Task: estimate the r2SCAN result for NaTmGeO4 in Pnma.
Answer: per-atom electron population of the occupied Tm(5d) states 1.2, thulium 5d band centre (filled states only, valence band top at zero) -2.32 eV, per-atom electron population of the occupied Ge(4s) states 0.5, germanium 4s band centre (filled states only, valence band top at zero) -6.14 eV, per-atom electron population of the occupied Ge(4p) states 1.0 and germanium 4p band centre (filled states only, valence band top at zero) -3.35 eV